Simulation summary

- CsNaTiF6 (#57): r2SCAN mean Bader basin volume (Cs) 35.4 Å³, mean Bader basin volume (Na) 8.1 Å³, mean Bader basin volume (Ti) 6.4 Å³, mean Bader basin volume (F) 16.4 Å³
- Na2Cu2ThSe4 (C2/m): r2SCAN mean Bader basin volume (Na) 10.4 Å³, mean Bader basin volume (Cu) 14.4 Å³, mean Bader basin volume (Th) 21.2 Å³, mean Bader basin volume (Se) 34.8 Å³
- SrRh2SnSb (#129): r2SCAN mean Bader basin volume (Sr) 18.6 Å³, mean Bader basin volume (Rh) 22.7 Å³, mean Bader basin volume (Sn) 21.9 Å³, mean Bader basin volume (Sb) 24.1 Å³
- MnScIrO6 (#163): r2SCAN+U mean Bader basin volume (Mn) 7.3 Å³, mean Bader basin volume (Sc) 8.0 Å³, mean Bader basin volume (Ir) 11.1 Å³, mean Bader basin volume (O) 11.2 Å³
- Sm3NbO4S3 (#33): r2SCAN mean Bader basin volume (Sm) 15.8 Å³, mean Bader basin volume (Nb) 10.4 Å³, mean Bader basin volume (O) 12.7 Å³, mean Bader basin volume (S) 25.2 Å³
- C16H18N2O (#2): r2SCAN+rVV10 mean Bader basin volume (C) 10.2 Å³, mean Bader basin volume (H) 6.6 Å³, mean Bader basin volume (O) 13.0 Å³, mean Bader basin volume (N) 14.9 Å³
- PdPt3In (#62): r2SCAN mean Bader basin volume (Pd) 14.8 Å³, mean Bader basin volume (Pt) 17.3 Å³, mean Bader basin volume (In) 12.9 Å³
- BaGe2 (#212): r2SCAN mean Bader basin volume (Ba) 28.4 Å³, mean Bader basin volume (Ge) 27.6 Å³
- Zr3NiIr2Zn2Al (#38): r2SCAN mean Bader basin volume (Zr) 13.5 Å³, mean Bader basin volume (Ni) 18.9 Å³, mean Bader basin volume (Ir) 25.5 Å³, mean Bader basin volume (Zn) 15.0 Å³, mean Bader basin volume (Al) 8.9 Å³
- C14H17N5O (P-1): r2SCAN+rVV10 mean Bader basin volume (C) 9.0 Å³, mean Bader basin volume (H) 6.7 Å³, mean Bader basin volume (O) 12.5 Å³, mean Bader basin volume (N) 13.5 Å³
- NiRh2Ir8 (#12): r2SCAN mean Bader basin volume (Ni) 9.7 Å³, mean Bader basin volume (Rh) 12.8 Å³, mean Bader basin volume (Ir) 14.6 Å³
- TiCrMnIr (#216): r2SCAN mean Bader basin volume (Ti) 9.5 Å³, mean Bader basin volume (Cr) 12.7 Å³, mean Bader basin volume (Mn) 11.5 Å³, mean Bader basin volume (Ir) 23.5 Å³
- Ba2Hf3Se8 (#12): r2SCAN+rVV10 mean Bader basin volume (Ba) 29.2 Å³, mean Bader basin volume (Hf) 13.4 Å³, mean Bader basin volume (Se) 36.6 Å³
- Bi17W3O33 (#1): r2SCAN+U mean Bader basin volume (Bi) 21.0 Å³, mean Bader basin volume (W) 9.9 Å³, mean Bader basin volume (O) 14.1 Å³
- C20H12Cl4N2 (#14): r2SCAN+rVV10 mean Bader basin volume (C) 10.0 Å³, mean Bader basin volume (H) 6.5 Å³, mean Bader basin volume (N) 15.9 Å³, mean Bader basin volume (Cl) 30.4 Å³
- Ba4Ag3Au (#6): r2SCAN mean Bader basin volume (Ba) 33.0 Å³, mean Bader basin volume (Ag) 37.3 Å³, mean Bader basin volume (Au) 39.3 Å³
- Ca3ZnP (#62): r2SCAN+rVV10 mean Bader basin volume (Ca) 16.4 Å³, mean Bader basin volume (Zn) 47.1 Å³, mean Bader basin volume (P) 41.4 Å³
- Fe4Ir2InSi (#115): r2SCAN mean Bader basin volume (Fe) 11.0 Å³, mean Bader basin volume (Ir) 19.5 Å³, mean Bader basin volume (In) 14.5 Å³, mean Bader basin volume (Si) 10.4 Å³
- CuZn3Al12 (#123): r2SCAN mean Bader basin volume (Cu) 17.2 Å³, mean Bader basin volume (Zn) 17.3 Å³, mean Bader basin volume (Al) 14.8 Å³
- V2AlC (R-3m): r2SCAN mean Bader basin volume (V) 10.5 Å³, mean Bader basin volume (Al) 17.0 Å³, mean Bader basin volume (C) 10.4 Å³
- K3(BF4)F2 (#36): r2SCAN mean Bader basin volume (K) 20.1 Å³, mean Bader basin volume (B) 1.0 Å³, mean Bader basin volume (F) 16.7 Å³
- NaUBr4 (C2/m): r2SCAN+rVV10 mean Bader basin volume (Na) 9.7 Å³, mean Bader basin volume (U) 22.6 Å³, mean Bader basin volume (Br) 41.2 Å³
- TaNbB (#63): r2SCAN mean Bader basin volume (Ta) 17.6 Å³, mean Bader basin volume (Nb) 13.5 Å³, mean Bader basin volume (B) 9.9 Å³
- Ba4Mn3ThO12 (#166): r2SCAN+U mean Bader basin volume (Ba) 22.9 Å³, mean Bader basin volume (Mn) 6.6 Å³, mean Bader basin volume (Th) 16.9 Å³, mean Bader basin volume (O) 13.2 Å³
- ZrTi2Pd (#123): r2SCAN mean Bader basin volume (Zr) 20.7 Å³, mean Bader basin volume (Ti) 13.9 Å³, mean Bader basin volume (Pd) 22.4 Å³
- Tl3AgNp2S6 (#12): r2SCAN+rVV10 mean Bader basin volume (Tl) 28.9 Å³, mean Bader basin volume (Ag) 20.2 Å³, mean Bader basin volume (Np) 19.0 Å³, mean Bader basin volume (S) 26.8 Å³
- Ag2Zn5Al (#55): r2SCAN mean Bader basin volume (Ag) 18.5 Å³, mean Bader basin volume (Zn) 14.4 Å³, mean Bader basin volume (Al) 12.0 Å³
- DyRh2Ge2 (#139): r2SCAN mean Bader basin volume (Dy) 16.6 Å³, mean Bader basin volume (Rh) 18.4 Å³, mean Bader basin volume (Ge) 16.6 Å³
- CsPuSnSe3 (#11): r2SCAN+rVV10 mean Bader basin volume (Cs) 39.2 Å³, mean Bader basin volume (Pu) 21.6 Å³, mean Bader basin volume (Sn) 25.7 Å³, mean Bader basin volume (Se) 38.9 Å³
- Sc5MgAl6 (#71): r2SCAN mean Bader basin volume (Sc) 12.6 Å³, mean Bader basin volume (Mg) 6.4 Å³, mean Bader basin volume (Al) 26.5 Å³
- Ba2Sr5Sb3O2 (#139): r2SCAN+rVV10 mean Bader basin volume (Ba) 32.6 Å³, mean Bader basin volume (Sr) 19.6 Å³, mean Bader basin volume (Sb) 54.7 Å³, mean Bader basin volume (O) 17.3 Å³
- C12H13CuN3O8 (#2): r2SCAN+rVV10 mean Bader basin volume (N) 9.9 Å³, mean Bader basin volume (H) 4.3 Å³, mean Bader basin volume (Cu) 10.0 Å³, mean Bader basin volume (C) 9.0 Å³, mean Bader basin volume (O) 16.4 Å³